monoclinic PtCo5 (Cm); DFT (r2SCAN); density 11.7 g/cm³
tetragonal UAsS (P4/nmm); DFT (r2SCAN); mean Bader basin volume (U) 19.7 Å³; mean Bader basin volume (As) 21.3 Å³; mean Bader basin volume (S) 23.3 Å³
rhombohedral Zn4Cd3Se7 (R3); DFT (r2SCAN); energy of formation -0.8 eV/atom
rhombohedral Al6N5Sb (R3); PET-OMAD-S (machine-learned potential); lowest optical phonon at the zone centre (negative if imaginary) 129.7 cm⁻¹
tetragonal ordered InAs0.5P0.5 (P-4m2), magnesium atom occupying an indium lattice site; DD-RSH-CAM; transition level above valence band (0/-1) 0.02 eV; transition level below conduction band (0/-1) 0.90 eV
rhombohedral ZnCo3Ge4 (R-3m); DFT (r2SCAN); volume 14 Å³/atom
orthorhombic Ga5CuIrLa (Imm2); DFT (r2SCAN); reflectance (450 nm) 54 %; reflectance (550 nm) 56 %; reflectance (633 nm) 57 %; reflectance (650 nm) 57 %
amorphous Si11Ge10Te79; a learned potential; density 5.088 g/cm³; number density 27.568 atoms/nm³; mean coordination 2.541
tetragonal Cu2BiLaO2S2 (P4mm), fluorine atom occupying an oxygen lattice site, in the growth limit that most favours this defect; r²SCAN with HSE06 band edges (remark: further charges may be stable); formation energy with Fermi level at valence band top (charge +1) -0.04 eV; formation energy with Fermi level at valence band top (charge 0) 1.38 eV
orthorhombic ordered Na2AgP0.5Sb0.5 (Amm2), neutral missing antimony atom, relative to the pure elements, supercell of 32 atoms; MACE-MPA-0 (machine-learned potential); defect formation energy 1.9 eV
monoclinic BiZnBa2P (P21/m); r²SCAN+rVV10; distance to the next valence band 0.49 eV
rhombohedral ordered AlSe0.5S0.5 (R3m); PET-MAD-S 1.6+D3(BJ) (machine-learned potential); lowest optical phonon at the zone centre (negative if imaginary) 79.14 cm⁻¹